Calculated properties

Mn3As (P4/nmm); r2SCAN+rVV10 (remark: the magnetic order is undecided); magnetic moment: 0.00 μB/atom
Li2Ga5Se8 (P-4); r2SCAN+rVV10; magnetic moment: 0.00 μB/atom
La2CoNiSn4 (Amm2); DFT-r2SCAN; magnetic moment: 0.00 μB/atom
Sr2Sc2O5 (P21/c); DFT-r2SCAN; magnetic moment: 0.00 μB/atom
ordered Hf0.5Zr0.5 (P-6m2); DFT-r2SCAN; magnetic moment: 0.00 μB/atom
Y6Co4AgAu (I4/mmm); GAM; magnetic moment: 0.19 μB/atom
Mg3ZnN (Pm-3m); DFT-r2SCAN; magnetic moment: 0.00 μB/atom
Ti2AgAl (P4/mmm); DFT-r2SCAN; magnetic moment: 0.53 μB/atom
MgTiO(BO3) (P21/c); r2SCAN+U; magnetic moment: 0.00 μB/atom
Mg2Ni4SnSb (P4/mmm); DFT-PBEsol; magnetic moment: 0.00 μB/atom
Eu3Cu8Sn4 (P63mc); DFT-r2SCAN; magnetic moment: 0.00 μB/atom
KCe(SO4)2·H2O (P21/c); r2SCAN+U; magnetic moment: 0.07 μB/atom
CrTi2V3(PO4)6 (P1); r2SCAN+U; magnetic moment: 0.03 μB/atom
CoNiCl6 (P-31m); MS2; magnetic moment: 0.12 μB/atom
V5B6 (Cmmm); DFT-r2SCAN; magnetic moment: 0.00 μB/atom
B2 TiCo (Pm-3m), +2.25% shear strain between [001] and [110]; DFT-PBEsol; magnetic moment: 0.39 μB/atom